According to r2SCAN, SrCoGa3 [No. 194] has a magnetization of 0.007 T and a DOS spin polarization at EF of 39 %.
At the r²SCAN+U level, K2UBr4F2 [C2/m] shows a magnetization of 0.088 T.
According to r²SCAN+U, Fr2RbVF6 [R-3m] has a magnetization of 0.12 T.
According to r2SCAN, Ni4RhPt4 [I4/mmm] has a magnetization of 0.62 T and a DOS spin polarization at EF of -65 %.
According to r2SCAN, MnFe2Co3 [No. 123] has a magnetization of 2.36 T and a DOS spin polarization at EF of 78 %.
According to r2SCAN, NaLiCe2S4 [Imma] has a magnetization of 0.12 T.
According to r²SCAN+U, A-site-ordered perovskite YCu3Mn4O12 [Im-3] has a magnetization of 0.61 T and a DOS spin polarization at EF of 100 %. Experiment gives YCu3Mn4O12 (Im-3) a saturation moment per atom of 0.47 μB.
According to r²SCAN+U, RhNpO4 [I41md] has a magnetization of 0.30 T.
According to r2SCAN, Tl3CdNp2O9 [No. 164] has a magnetization of 0.049 T.
According to r2SCAN, VSbO4 [No. 109] has a magnetization of 0.35 T.
At the r²SCAN+U level, V12O29 [No. 2] shows a magnetization of 0.047 T.
At the r2SCAN level, Sc5Ge3 [No. 140] shows a magnetization of 0.074 T and a DOS spin polarization at EF of 63 %.
At the r²SCAN+rVV10 level, CsPuCl4 [No. 14] shows a magnetization of 0.29 T.
At the r2SCAN level, Ti4FeNi [No. 216] shows a magnetization of 0.026 T and a DOS spin polarization at EF of 23 %.
According to r2SCAN, Mn2CoSi [No. 47] has a magnetization of 0.53 T and a DOS spin polarization at EF of 48 %.
According to r2SCAN, EuZnAsH [No. 156] has a magnetization of 1.16 T.